tetragonal ordered Cd₀.₅Zn₀.₅Se (space group I-42d, #122), n-type carriers; r²SCAN + SOC; Seebeck coefficient at 600 K and a carrier concentration of 1e+18 cm⁻³ -308 uV/K; Seebeck coefficient at 600 K and a carrier concentration of 1e+19 cm⁻³ -135 uV/K; Seebeck coefficient at 600 K and a carrier concentration of 1e+20 cm⁻³ -42 uV/K
Ti5Rh4In (space group P4/mmm); r2SCAN; calculated bandgap 0.00 eV
monoclinic LaNa₂SbTe₄ (space group P2/m, #10); LDA (remark: doubtful); average electron effective mass 0.22 m_e
C6H15NO8 (space group P21), holes; HSE06 + SOC (remark: The holes are so heavy that they may hop rather than move in bands, which the calculation assumes); Seebeck coefficient at 300 K and a carrier concentration of 1e+18 cm⁻³ 755 uV/K; Seebeck coefficient at 300 K and a carrier concentration of 1e+19 cm⁻³ 556 uV/K; Seebeck coefficient at 300 K and a carrier concentration of 1e+20 cm⁻³ 357 uV/K; Seebeck coefficient at 300 K and a carrier concentration of 1e+21 cm⁻³ 152 uV/K
tetragonal Ga₂Cu₉Ge (space group P4/mmm, #123); r2SCAN; mean Cu Bader volume 11.8 Å3; mean Ga Bader volume 12.8 Å3; mean Ge Bader volume 14.8 Å3
rhombohedral Ag₃Rb₂CsP₂ (space group R-3m, #166); r²SCAN + SOC; spin splitting ΔEVB 0.00 meV; valence-band spin-splitting strength αv 0.00 eV Å; conduction-band spin splitting 0.00 meV; conduction-band spin-splitting coefficient α 0.00 eV Å
hexagonal InHf₄MgN₂ (space group P-6m2, #187), cell parameters taken from MgTi₄InN₂; PBEsol; electronic DOS in a window of about ±0.2 eV centered on the Fermi energy 0.402 states/eV per atom
AlSn4 (space group P2/c); r2SCAN; mean Al Bader volume 15.7 Å3; mean Sn Bader volume 28.8 Å3
VGe₂ contact on AlN(10-10); r²SCAN with HSE06 band edges (remark: this method failed its lab check); n-type barrier height 2.22 eV; p-type barrier height 3.39 eV
monoclinic C₁₅H₁₇Cl₂NO (space group Cc, #9); r²SCAN+rVV10; 2p-projected electron count per C site in the occupied bands 2.8; occupied C 2p band centre relative to the VBM -5.11 eV; 1s-projected electron count per H site in the occupied bands 0.7; occupied H 1s band centre relative to the VBM -5.60 eV; 2p-projected electron count per O site in the occupied bands 4.5; occupied O 2p band centre relative to the VBM -3.91 eV
triclinic Sb₆O₅F₈ (space group P1, #1); r²SCAN+rVV10; shear modulus G 8.0 GPa; Young's modulus of elasticity 20.9 GPa; Poisson's ratio ν 0.31; ρ_calc 4.98 g/cm³; hydrostatic bulk modulus 15.2 GPa; universal anisotropy index (5G_V/GR + KV/KR − 6) 4.6
monoclinic NpI₂Br₂ (space group P2/m, #10); HSE06; calculated bandgap 1.69 eV
orthorhombic GaTi₂Ge₃ (space group Amm2, #38); PBEsol+DMFT; maximum PM-phase persistent d-shell moment 0.082 μ_B; largest equal-time local magnetic moment of any d shell 1.639 μ_B; quasiparticle mass enhancement 1.127
orthorhombic GaHgSbTe (space group Pmn2₁, #31); r²SCAN+rVV10; total magnetic moment per atom 0.00 μB/atom
triclinic Na₆AsF₁₂ (space group P-1, #2); HSE06; largest absolute integrated magnetization in any F atomic sphere 0.48 μ_B
orthorhombic PbCl₂, migration of the chlorine vacancy, ion charge: -1, path: the easiest that leads in all three directions; r²SCAN+rVV10 on a learned potential's paths; energy barrier for 3D migration 0.31 eV
tetragonal GaCo₅Sc₂Si₂ (space group P4/mbm, #127); r2SCAN; free-carrier plasma frequency 2.76 eV; root mean square (RMS) electron velocity on the Fermi surface 3.03 ×10⁵ m/s; ρλ 22.1 ×10⁻¹⁶ Ω m²; lowest plasma frequency ωp 1.16 eV; largest principal plasma frequency 4.48 eV; product of resistivity and electron mean free path along the most favourable axis 9.14 ×10⁻¹⁶ Ω m²
tetragonal BiLaCaO (space group P4/nmm, #129); HSE06; calculated band gap with SOC 0.00 eV
monoclinic VHfTe₄ (space group P2/m, #10); r²SCAN+rVV10; absolute value of eQV_zz/h at the vanadium nucleus 4.18 MHz; maximum vanadium nuclear quadrupole resonance (NQR) frequency 0.833 MHz
MgZn2Te3 (space group Cc), Li on Mg's site, in the growth that favours it most; r²SCAN+rVV10 with HSE06 band edges; midgap formation energy -0.11 eV
BaEu4Sc (space group P4/mmm); r2SCAN (remark: without LO-TO splitting); maximum zone-center phonon frequency (no LO-TO splitting) 145 1/cm
W2Mo2Si7Ge (space group I4mm), at 1.5 GPa; optPBE-vdW; electronic DOS in a window of about ±0.4 eV centered on the Fermi energy 0.151 states/eV per atom
tetragonal Zn₃Ni (space group I4/mmm, #139); LDA; electronic DOS in a window of about ±0.2 eV centered on the Fermi energy 0.277 states/eV per atom; mean Fermi velocity ⟨vF⟩ 8.002 10⁵ m/s
epsilon-Fe₂O₃; r²SCAN+U and HSE06; wavenumber of the most intense infrared band 407 1/cm; absolute infrared intensity of the most intense band 571 km/mol; summed IR intensity ΣI_IR 4949 km/mol; maximum polar LO phonon wavenumber 745 1/cm